compound, space group, case, functional, remark, surface energy [J m⁻²]
defect chalcopyrite CdGa₂Se₄, No. 82, (102)-oriented surface, r2SCAN+rVV10, -, 0.6
Ta₂Au, No. 69, "(100)-oriented surface, thickness t = 9.1 Å", DFT-r2SCAN, -, 2.5
Ga2O3, Pbcn, "(010) surface, 5.0 Å film", HSEsol, doubtful: it includes the strain energy of another functional's geometry, 1.6
GaO, No. 44, "(010)-oriented surface, terminated by half a layer of O, with Ga beneath", DFT-r2SCAN, -, 1.3
BaIn₂Te₄, No. 66, (010)-oriented surface, DFT-r2SCAN, -, 0.3
Be₅Ge₂Si₃N₁₀, No. 82, (100)-oriented surface, DFT-r2SCAN, -, 3.1
ScHf₂Sn, No. 63, (041)-oriented surface, DFT-r2SCAN, -, 1.5
ZrNbO₄, No. 12, "(001)-oriented surface, O-terminated, with NbO₂ beneath", DFT-r2SCAN, -, 0.8
SrSnTeO₆, No. 149, "(11-20)-oriented surface, thickness t = 10.7 Å", DFT-HSE06, -, 1.3
CdGa7Al7PbAs16, C2, (100) surface, DFT-r2SCAN, -, 0.9
CeHfO₄, No. 88, (112)-oriented surface, DFT-r2SCAN, -, 1.0
BaCaCoN2, C2/m, "(100) surface, ending in N over Ba", DFT-r2SCAN, "The ionisation energy lies outside the usual range, so it may be wrong", 0.6
BeAl₂SnN₄, No. 26, (110)-oriented surface, DFT-r2SCAN, may be polar, 2.2
β-K2SO4-type Cs₂ZnCl₄, -, "(100)-oriented surface, Cl-terminated, with Cs beneath", r2SCAN+rVV10, -, 0.3
InGa₃O₆, No. 2, "(010)-oriented surface, O-terminated, with InGaO₃ beneath", DFT-r2SCAN, -, 0.6
OsSbS, No. 14, (001)-oriented surface, r2SCAN+rVV10, -, 1.6